Ni8 Pd3 Pt1 (C2/m, monoclinic) was studied in MACE-MPA-0 (machine-learned potential), where its volume of the conventional unit cell (Z = 2) equals 301.5 Å³ and its volume per atom equals 12.56 Å³. Be3 I2 Te2 (P$\bar{4}$m2, tetragonal) was studied in r2SCAN+rVV10, where its conventional cell volume (28 atoms) equals 723.8 Å³ and its volume per atom equals 25.85 Å³. Within LDA, Al1 C2 Ge1 Ti4 (P$\bar{6}$m2, hexagonal) is found to have a volume of the conventional unit cell (8 atoms) of 103.7 Å³ and a volume per atom of 12.96 Å³. Bi1 In4 Ni4 Sb3 (P$\bar{4}$3m, cubic) was studied in LDA, where its unit cell volume equals 237.0 Å³, its number of atoms in the cell equals 12 and its volume per atom equals 19.75 Å³.